[GGA-PBEsol] ScC in C2/c: unit cell volume = 496.4 Å³, number of atoms in the cell = 40, volume per atom = 12.41 Å³
[PET-OMat-S (machine-learned potential)] W2Al in I4/mcm, #140: unit cell volume = 187.0 Å³, number of atoms in the cell = 12
[r²SCAN] potassium hexafluorophosphate in Fm-3m, #225: conventional cell volume (32 atoms) = 614.1 Å³, volume per atom = 19.19 Å³
[r²SCAN+U] Mn16O3SF24 in I-42m, #121: volume of the conventional unit cell (88 atoms) = 1096 Å³
[HSE] orthorhombic lithium selenogallate: volume of the unit cell = 375.8 Å³, number of formula units Z = 4
[r²SCAN] Pd8Ge2As in Immm, #71: conventional cell volume = 335.1 Å³, number of atoms in the cell = 22, volume per atom = 15.23 Å³
[r²SCAN+rVV10] CoAlCl6 in C2/m: unit-cell volume (32 atoms) = 668.4 Å³
[GGA-PBE] ZrWGe2 in P-6m2, #187: unit-cell volume = 75.23 Å³, number of formula units Z = 1, volume per atom = 18.81 Å³
[r²SCAN] silver tantalate in R-3c, #167: volume of the unit cell (hexagonal axes, Z = 6) = 364.6 Å³
[MACE-MPA-0 (machine-learned potential)] CsCl-type rhodium aluminide: cell volume = 27.03 Å³, number of atoms in the cell = 2
[r²SCAN] Mg3V2Al18 in Fd-3m, #227: unit cell volume = 3034 Å³, number of atoms in the cell = 184
[r²SCAN] MnZnBi in P21/m, #11: volume of the conventional unit cell (6 atoms) = 123.7 Å³